Calculated properties

Al10Si2O19 (space group Pm) / r2SCAN+rVV10 / modulus of rigidity (G) 70 GPa / Young's modulus 177 GPa
Fe3Co (space group P-1) / r2SCAN (remark: metallic, and in good metals electrons carry most of the heat) / bulk modulus divided by modulus of rigidity 1.93 / speed of sound (longitudinal) 6.37 km s⁻¹ / transverse acoustic velocity 3.53 km s⁻¹ / mean acoustic wave velocity 3.93 km s⁻¹ / θ_Debye 518 K / minimum phonon thermal conductivity 1.5 W/(m·K)